Simulation summary

Q: What does DFT-r2SCAN give for GaVIr2 [P4/mmm]?
A: The DOS(EF) (with SOC) is 0.40 per eV per atom.

Task: estimate the r²SCAN+rVV10 result for Bi [Pnma].
Answer: DOS(EF) (with SOC) 0.29 per eV per atom

Q: What does DFT-r2SCAN give for GaInPt6 [P4/mmm]?
A: The DOS(EF) (with SOC) is 0.70 per eV per atom.

Q: What does DFT-r2SCAN give for Pd3NbHf4 [P4/mmm]?
A: The DOS(EF) (with SOC) is 0.98 per eV per atom.

Q: What does r²SCAN+rVV10 give for PtK6As2 [R-3m]?
A: The DOS(EF) (with SOC) is 0.05 per eV per atom.

Task: estimate the DFT-r2SCAN result for Pd2CuAu6 [C2/m].
Answer: DOS(EF) (with SOC) 0.29 per eV per atom

Q: What does DFT-r2SCAN give for Al4Ac3Si6 [P-3m1]?
A: The DOS(EF) (with SOC) is 0.33 per eV per atom.

Q: What does DFT-r2SCAN give for PtYCa2O6 [P2_1/c]?
A: The DOS(EF) (with SOC) is 0.61 per eV per atom and the E_coh with spin-orbit coupling is 5.55 eV per atom.